Simulation summary

Calculations on Cs2PuI4Br2 [C2/m] with r²SCAN+U yield a principal EFG component V_zz at the Cs site of -1.35 ×10²¹ V/m², a η of the EFG at Cs of 0.28, a magnitude of C_Q(Cs) of 0.112 MHz, a maximum cesium nuclear quadrupole resonance (NQR) frequency of 0.024 MHz, a principal EFG component V_zz at the I site of 19.9 ×10²¹ V/m² and a η of the EFG at I of 0.24.